TiCo2Ga (space group I4/mmm); MACE-MPA-0 (machine-learned potential); unit cell volume: 98.72 Å³; number of formula units Z: 2